With r2SCAN+rVV10, we obtain for the (10-13) surface of hexagonal Ca5As3 (space group P63/mcm) a surface energy of 0.8 J/m². With r2SCAN+rVV10, we obtain for C6H9N3S3 (space group P63/m) a nearest neighbours (C–H) of 1.09 Å, a nearest neighbours (C–N) of 1.33 Å and a nearest neighbours (C–S) of 1.74 Å.